r2SCAN gives Pd₂CuCd [Fm-3m] a unit cell volume (16 atoms) of 241.6 Å³. rev-vdW-DF2 gives CuAgCdGeTe4 [I-4] a cell volume (Z = 2) of 489.2 Å³. PBEsol gives Sr₄MgZn₃ [I4/mmm] a conventional cell volume of 945.8 Å³ and a number of formula units Z of 4. PET-OMat-S (machine-learned potential) gives AgCu2Sn2 [P-6m2] a conventional cell volume of 100.9 Å³ and a number of formula units Z of 1. PET-OMat-S (machine-learned potential) predicts that SrPbWO₆ [P312] has a volume of the unit cell of 142.9 Å³ and a number of atoms in the cell of 9. HISS gives Sr₄Ag₃Ga [Pmm2] a volume of the conventional unit cell of 262.0 Å³ and a number of atoms in the cell of 8. r2SCAN predicts that rock-salt HfN [Fm-3m] has a unit cell volume (Z = 4) of 93.01 Å³ and a volume per atom of 11.63 Å³. r²SCAN+rVV10 gives Pb₂ZnO₂Cl₂ [C2/m] a cell volume V (Z = 2) of 276.9 Å³. PBEsol predicts that Tl₂PdF₃Br [Amm2] has a unit cell volume of 303.0 Å³ and a number of atoms in the cell of 14. rev-vdW-DF2 gives AlNbS₂I₅ [C2/m] a conventional cell volume (Z = 4) of 1213 Å³ and a volume per atom of 33.69 Å³. r²SCAN+rVV10 gives Tl₃Ho₃US₈ [R-3m] a conventional cell volume (hexagonal axes, Z = 3) of 1223 Å³. LDA predicts that B2 IrAl has a volume of the unit cell (2 atoms) of 26.41 Å³.